With r²SCAN+U shifted to the HSE06 gap, we obtain for olivine-type cobalt(III) phosphate a direct optical absorption onset E_onset at 1 μm⁻¹ of 3.00 eV, a calculated onset–gap separation (E_onset − E_gap) of 0.08 eV, a direct optical absorption onset E_onset at 10 μm⁻¹ of 3.12 eV, a direct contribution to the absorption coefficient at 589 nm of 0.00 per μm and a limiting efficiency of a 0.5-micrometre-thick solar cell based on the direct absorption spectrum of 4.7 %.
Calculations on CoPt₂Ni (P4/mmm, tetragonal) with HSE06 yield a net magnetic moment μ of 1.10 μB/atom.
With HSE06 + SOC, we obtain for holes in Ca(NH2)2 (P21/c) a 300 K Seebeck coefficient when doped to 1e+18 carriers per cubic centimeter of 684 uV/K, a 300 K Seebeck coefficient when doped to 1e+19 carriers per cubic centimeter of 487 uV/K, a 300 K Seebeck coefficient when doped to 1e+20 carriers per cubic centimeter of 293 uV/K and a 300 K Seebeck coefficient when doped to 1e+21 carriers per cubic centimeter of 132 uV/K.
With r2SCAN, we obtain for the 121Sb Mössbauer spectrum of Ca₂MgPd₄Sb₃ (P4̄m2, tetragonal) a mean isomer shift δ with respect to InSb of 1.67 mm/s.
Calculations on FrLiSO3·2H2O (Cm) with r2SCAN yield an E_form of -1.46 eV/atom.
With r2SCAN, we obtain for NiPdPtGa (F4̄3m, cubic) a real part of the dielectric constant at a wavelength of 633 nm of -0.22 and an imaginary part of the dielectric constant at a wavelength of 633 nm of 13.
With r²SCAN+rVV10, we obtain for Ni(111) on a berlinite-type GaPO₄(011̄2) substrate (remark: this method failed a lab check: a work of adhesion's change between two substrates) a work of separation of 0.98 J/m^2, a W_adh (upper limit 2 × metal surface energy) of 0.98 J/m^2 and an angle of contact of 127 deg.
Calculations on Zn2Mn3O8 (C2/m) (at 600 K) with r²SCAN+U yield a frequency at 50% cumulative lattice thermal conductivity for 100 nm grains of 87 1/cm and a frequency at 90% cumulative lattice thermal conductivity for 100 nm grains of 330 1/cm.
Calculations on Pt₆Ge₂Si (P6̄2m, hexagonal) with r2SCAN yield a per-atom electron population of the occupied Pt(5d) states of 9.0, an occupied Pt 5d band centre relative to E_F of -3.64 eV, a per-atom electron population of the occupied Ge(4s) states of 1.4, an occupied Ge 4s band centre relative to E_F of -9.94 eV, a per-atom electron population of the occupied Ge(4p) states of 2.8 and an occupied Ge 4p band centre relative to E_F of -4.90 eV.
With r²SCAN+rVV10 with HSE06 band edges, we obtain for ZnS(110) (F4̄3m)/CaF₂(110) (Fm3̄m) a valence band lineup (ZnS measured from CaF₂) of 3.96 eV and a conduction band lineup (ZnS measured from CaF₂) of -2.13 eV.
With r²SCAN+rVV10, we obtain for Rb₂TlTeSe (P2₁/m, monoclinic) a per-atom electron population of the occupied Rb(4p) states of 6.0, an occupied Rb 4p band centre relative to E_F of -11.68 eV, a per-atom electron population of the occupied Tl(6s) states of 1.6, an occupied Tl 6s band centre relative to E_F of -5.94 eV, a per-atom electron population of the occupied Tl(6p) states of 1.6 and a per-atom electron population of the occupied Te(5s) states of 1.8.
Calculations on Mg14NiCoO16 (Pmmm) (at 300 K) with r²SCAN+U yield a third-order force as a percentage of the second-order force for classical thermal displacements of 13 and a four-phonon share of heat-carrying phonon scattering in per cent of 4.
With r2SCAN, we obtain for CoAl₃ (Pnma, orthorhombic) a density of states at the Fermi energy of 0.24 per eV per atom.
With r2SCAN, we obtain for BiNb₃O₉ (P2₁/m, monoclinic) a convex hull distance ΔE_hull of 13 meV/atom, an energy of cohesion of 6.23 eV/atom, a ρ of 6.27 g/cm3 and an E_form (SOC) of -2.564 eV/atom.
Calculations on Mg₆PtAg₂ (P3̄m1, trigonal) with r2SCAN yield a bulk modulus K of 61 GPa.
With HSE06 + SOC, we obtain for n-type carriers in orthorhombic perovskite potassium cadmium fluoride a 900 K Seebeck coefficient when doped to 1e+18 carriers per cubic centimeter of -545 uV/K, a 900 K Seebeck coefficient when doped to 1e+19 carriers per cubic centimeter of -348 uV/K and a 900 K Seebeck coefficient when doped to 1e+20 carriers per cubic centimeter of -164 uV/K.